With DFT-r2SCAN, we obtain for Ag3NbCl2F6 (C2/m) a m*_DOS (electrons) of 11 m_0, an effective conduction band density of states (300 K) of 9.4e+20 cm^-3, an energy difference between the first and second conduction bands of 0.00 eV, a mh* of 1.7 m_0, a DOS effective mass m*_DOS (holes) of 1.8 m_0 and an effective density of states in the valence band at 300 K of 6.3e+19 cm^-3. Calculations on MgRh2NiC (P4/mmm) (under biaxial strain of -2.4% in the (110) plane, other dimensions fixed) with DFT-PBEsol yield a softest optical mode frequency at q = 0 (negative if unstable) of 102.1 cm-1. With full matrix elements in PBEsol, on HSE06's bands, we obtain for Cd3BeSe4 (P-43m) an electron mobility calculated with full electron–phonon matrix elements of 600 cm2/V·s. With PET-OMat-S (machine-learned potential), we obtain for baddeleyite titanium dioxide (shear strain of +1.5% between the [100] and [010] directions) a ΔE vs. the undeformed cell of 0.677 meV per atom and a shear stress component of 1.472 GPa. Calculations on DyTa7O19 (P-6c2) with DFT-r2SCAN (remark: 4f levels left out) yield an energy above the convex hull of 0.0 meV per atom, a density ρ of 8.67 g/cc and a formation energy per atom including spin-orbit coupling of -3.180 eV per atom. With DFT-PBEsol, we obtain for Cr4Fe2AlGa (Pmmn) (under biaxial strain of -1% in the (010) plane) a ΔE vs. the undeformed cell of 3.466 meV per atom and a mean in-plane stress (negative in compression) of -4.944 GPa. Calculations on lanthanum platinum bismuthide (LaPtBi) (P63mc) with r2SCAN+rVV10 yield a Vzz(La) of 2.24 ×10²¹ V/m², a η of the EFG at La of 0.00, a magnitude of the La quadrupole coupling constant of 11.1 MHz, a La NQR frequency ν_NQR (highest line) of 2.39 MHz, a Vzz(Bi) of -8.36 ×10²¹ V/m² and a η of the EFG at Bi of 0.00. With DFT-r2SCAN, we obtain for TiV5Mn6 (Cmmm) a volume of 13.2 Å3/atom. Calculations on a sheet of tellurium trioxide (TeO3) (C2/m) (1 layer thick) with rVV10 yield a cleaving energy of 0.30 J/m2. Calculations on amorphous Fe72B28 with DFT-r2SCAN (remark: a learned potential made the glass; this method failed its lab check) yield a vibrational contribution to the thermal conductivity at 300 K of 0.86 W/m·K. With PBEsol+DMFT at 600 K with a fixed double counting, we obtain for L12 Ni3Pd (Pm-3m) (double counting: fixed, kelvin: 600) a relative DMFT spectral weight of the magnetic ions at the poorer gap edge (taken as 0 for no gap or a gap set by a wide band) of 0.00 %. With DFT-r2SCAN, we obtain for Y2Cu5Al5 (Pmmm) an intensity reflection coefficient at 450 nm of 54 %, an intensity reflection coefficient at 550 nm of 54 %, an intensity reflection coefficient at 633 nm of 53 % and an intensity reflection coefficient at 650 nm of 53 %.